Computed values

r2SCAN meta-GGA predicts that Co₂H (P3̄m1) has a volume of the unit cell (Z = 1) of 23.19 Å³.
r²SCAN+D3(BJ)-ATM gives Ba2ZrTiO6 (Fm-3m) a conventional cell volume of 546.0 Å³, a number of atoms in the cell of 40 and a volume per atom of 13.65 Å³.
HSE06 hybrid DFT predicts that Zn₂GeSiP₄ (I4̄) has a volume of the unit cell of 313.4 Å³, a number of formula units Z of 2 and a volume per atom of 19.59 Å³.
DFT-LDA predicts that AlGa₃P₃As (Cm) has a unit cell volume of 330.3 Å³ and a number of atoms in the cell of 16.
HSE06 hybrid DFT predicts that VIn₃O₇ (R3m) has a unit cell volume (hexagonal axes) of 489.4 Å³ and a number of atoms in the cell of 33.
DFT (PBE) gives alpha-trisilicon tetranitride a unit cell volume of 299.4 Å³ and a number of atoms in the cell of 28.
DFT (PBEsol) predicts that TaSn2 (Fddd) has a volume of the unit cell (48 atoms) of 1049 Å³ and a volume per atom of 21.86 Å³.
r2SCAN meta-GGA predicts that ZrNi2Pt (I-4m2) has a cell volume (8 atoms) of 113.4 Å³.
HSE06 hybrid DFT gives PtCu₈Ba₇Si₁₆O₄₈ (P1) a unit cell volume (80 atoms) of 1114 Å³ and a volume per atom of 13.93 Å³.
r²SCAN+SOC gives Cd₆S₅Se (C2/m) a cell volume V of 497.0 Å³ and a number of formula units Z of 2.
r2SCAN meta-GGA gives CdHgTl₂O₄ (P4/mmm) a unit cell volume of 119.4 Å³, a number of formula units Z of 1 and a volume per atom of 14.92 Å³.
vdW-DF-C09 gives NbSTe (R3m) a cell volume (hexagonal axes, Z = 3) of 201.8 Å³ and a volume per atom of 22.42 Å³.
SCAN+rVV10 predicts that ZrTi2Ni3Si3 (P3m1) has a cell volume of 132.3 Å³ and a number of formula units Z of 1.
r2SCAN meta-GGA gives karrooite (magnesium dititanate) (Cmcm) a cell volume V of 363.8 Å³ and a number of formula units Z of 4.
PET-OMat-S (machine-learned potential) gives Ge₂BiSbTe₅ (Cm) a volume of the conventional unit cell of 598.0 Å³, a number of formula units Z of 2 and a volume per atom of 33.22 Å³.
r2SCAN meta-GGA gives ReNbO₆ (R3) a volume of the unit cell (hexagonal axes, 24 atoms) of 327.8 Å³.